{"formula": "Ba3Lu2Zn5O11", "sg": "#216", "xc": "r2SCAN", "conduction-band density-of-states effective mass [m0]": 0.38, "conduction band effective density of states Nc at 300 K [cm⁻³]": 5.9e+18, "energy separation between the two lowest conduction bands [eV]": 1.79, "mh* [m0]": 2.4, "hole DOS mass mdh [m0]": 6.1, "hole effective density of states (Nv) at 300 K [cm⁻³]": 3.8e+20}
{"formula": "InCoTiS3", "sg": "#11", "case": "neutral In-on-Co antisite (In_{Co}), 36-atom cell", "xc": "optPBE-vdW", "density of states within about 0.4 eV of the Fermi energy [states/eV per atom]": 0.384, "DOS spin polarization near EF [%]": -29.79, "M_tot per cell [μ_B]": 6.662, "maximum spin magnetic moment on a single atom [μ_B]": 1.320}
{"formula": "CaWO4", "sg": "#88", "case": "W vacancy defect (v_{W})", "xc": "r2SCAN with HSE06 band edges", "number of singly occupied orbitals in the +2 charge state": 0.00, "number of singly occupied orbitals in the +1 charge state": 1, "number of singly occupied orbitals in the 0 charge state": 0.00, "number of singly occupied orbitals in the -1 charge state": 1, "number of singly occupied orbitals in the -2 charge state": 2, "number of singly occupied orbitals in the -3 charge state": 1}
{"formula": "GaTe", "sg": "#166", "xc": "r2SCAN with spin–orbit coupling", "remark": "The undoped crystal's own electrons and holes change the coefficient by 10 μV/K or more up to 10¹⁸ per cm³ at 600 K and up to 10¹⁹ at 900 K, and the second set's often at heavier doping and lower temperature too. Those values, of which some even have their sign reversed, hang on the gap, and on giving electrons and holes the same relaxation time. r2SCAN usually makes a gap too narrow. HSE06 gives these bands a gap of 0.69 eV", "intrinsic Seebeck coefficient along the a axis at 300 K [uV/K]": -365, "intrinsic Seebeck coefficient along the a axis at 600 K [uV/K]": -257, "intrinsic Seebeck coefficient along the a axis at 900 K [uV/K]": -214, "undoped c-axis Seebeck coefficient at 300 K [uV/K]": 285, "undoped c-axis Seebeck coefficient at 600 K [uV/K]": 144, "undoped c-axis Seebeck coefficient at 900 K [uV/K]": 95}
{"formula": "MgSc2Ir", "sg": "#225", "case": "(110)-oriented surface, 4.7 Å film", "xc": "r2SCAN", "density of states within about 0.2 eV of the Fermi energy [states/eV per atom]": 1.302}
{"formula": "Nb7B4C4", "sg": "Immm", "xc": "r2SCAN", "TCR at 300 K [% per K]": 0.42, "specific electrical resistance at 77 K [μΩ·cm]": 2.9, "300 K resistivity of a 8 nm line along the most conductive of the three axes [μΩ·cm]": 37, "current-weighted electron mean free path at 300 K [nm]": 9.6, "Drude lifetime τD at T = 300 K [fs]": 12, "κel at 300 K from the Wiedemann–Franz relation [W/mK]": 26}
{"formula": "ScW2Re2C4", "sg": "#156", "case": "(01-14)-oriented surface", "xc": "r2SCAN", "γ_surf [J/m2]": 2.82}
{"formula": "Fe2Mg2OTe3", "sg": "#115", "case": "spins 90° spiral", "xc": "HSE06", "net magnetization [μ_B/atom]": 0.00}
{"formula": "YPSe3S", "sg": "#2", "xc": "HSE06", "calculated bandgap energy [eV]": 2.36}
{"formula": "Au6NiBi", "sg": "#123", "xc": "PBEsol", "density of states within about 0.2 eV of the Fermi energy [states/eV per atom]": 0.393, "polycrystalline shear modulus in the Voigt-Reuss-Hill approximation [GPa]": 11.70, "VRH Young's modulus [GPa]": 34.16, "single-crystal elastic constant C11 [GPa]": 153.9, "single-crystal elastic constant C12 [GPa]": 137.4, "single-crystal elastic constant C13 [GPa]": 138.2}
{"formula": "AgCrZrS4", "sg": "P2/m", "xc": "r2SCAN", "formation energy from the elements [eV atom⁻¹]": -1.16}
{"formula": "Cu2HgSnTe2S2", "sg": "#42", "xc": "r2SCAN+rVV10", "average phonon frequency [cm-1]": 140, "first-moment Debye temperature [K]": 269, "widest phononic band gap [cm-1]": 23, "zero-point vibrational energy [meV atom⁻¹]": 26.1, "mass-specific isochoric heat capacity at 298 K [J/g·K]": 0.248}
{"formula": "Ge3TeSe2", "sg": "P3m1", "case": "at 300 K", "xc": "r2SCAN+rVV10", "third-order anharmonic force in classically sampled thermal configurations as a percent of the harmonic force": 21, "Γ_4ph as a percentage of Γ_total for heat-carrying phonons": 10, "percentage contribution of tunneling to thermal conductivity": 10}
{"formula": "MgPb2SnS4", "sg": "P2/m", "case": "+2.4% uniaxial strain along [100], other dimensions held", "xc": "PET-OMat-S (machine-learned potential)", "lowest zone-center optical phonon frequency (negative if imaginary) [cm-1]": -44.33}
{"formula": "niobium nitride (100) [Fm-3m] grown on lutetium pyrosilicate (110) [C2/m]", "xc": "r2SCAN+rVV10", "shortest interatomic distance across the interface [Å]": 2.15, "interfacial dipole shift [eV]": -0.37}
{"formula": "Rb2Pt(CN)4", "sg": "#74", "case": "electrons in the conduction band", "xc": "HSE06 with spin–orbit coupling", "Seebeck coefficient S at T = 900 K and doping concentration 1e+18 cm⁻³ [uV/K]": -648, "Seebeck coefficient S at T = 900 K and doping concentration 1e+19 cm⁻³ [uV/K]": -450, "Seebeck coefficient S at T = 900 K and doping concentration 1e+20 cm⁻³ [uV/K]": -257, "Seebeck coefficient S at T = 900 K and doping concentration 1e+21 cm⁻³ [uV/K]": -73}
{"formula": "LaHICl", "sg": "#186", "xc": "r2SCAN+rVV10", "rms atomic displacement of lanthanum per Cartesian direction at 298 K [Å]": 0.101, "rms atomic displacement of hydrogen per Cartesian direction at 298 K [Å]": 0.163, "rms atomic displacement of iodine per Cartesian direction at 298 K [Å]": 0.118, "rms atomic displacement of chlorine per Cartesian direction at 298 K [Å]": 0.123}
{"formula": "MnSeO4", "sg": "#31", "xc": "HSE06", "maximum magnitude of the atomic-sphere moment μ(Mn) [μ_B]": 4.27, "experiment": "MnSeO4 (β, ZnSO4 type, Pnma): ordered moment 4.95 μB (for Mn, 5 K, neutron diffraction)"}
{"formula": "C6H8Br2HgN2", "sg": "P-1", "xc": "r2SCAN+rVV10 shifted to the HSE06 gap", "refractive index n (λ → ∞)": 1.87, "clamped-ion dielectric permittivity ε(∞)": 3.49, "index of refraction at 589 nm": 1.92, "long-wavelength birefringence": 0.312, "Δn(589 nm)": 0.350, "reciprocal dispersive power": 21}
{"formula": "CrPt3", "sg": "I4/mmm", "xc": "LDA", "density of states within about 0.4 eV of the Fermi energy [states/eV per atom]": 1.133, "maximum spin magnetic moment on a single atom [μ_B]": 2.350, "experiment": "CrPt3 (Pm-3m): ordered moment 2.22 μB (for Cr, 300 K, ordered alloy)"}
{"formula": "SrZn2N2", "sg": "#164", "case": "(0001)-oriented surface, Zn-terminated, with N beneath", "xc": "r2SCAN", "azimuthally averaged tensile surface stress [N/m]": 3.3}
{"formula": "TmN0.27O1.09 on top of silicon", "xc": "r2SCAN", "remark": "a learned potential made the glass; this method failed its lab check", "insulator density [g/cm^3]": 9.029, "electronic contribution to the insulator's dielectric constant": 4.261}
{"formula": "Hf6Si2P", "sg": "P-62m", "xc": "r2SCAN", "shear modulus of elasticity [GPa]": 92.9, "Young's modulus E [GPa]": 231, "Poisson's ratio ν": 0.25, "density ρ [g/cm^3]": 11.6, "K [GPa]": 151, "AU": 0.21}
{"formula": "Cs3Tl3PbCl8", "sg": "R-3m", "xc": "r2SCAN+rVV10", "mean atoms-in-molecules (AIM) basin volume for Cs [Å^3]": 38.4, "mean atoms-in-molecules (AIM) basin volume for Tl [Å^3]": 33.3, "mean atoms-in-molecules (AIM) basin volume for Pb [Å^3]": 24.3, "mean atoms-in-molecules (AIM) basin volume for Cl [Å^3]": 35.1}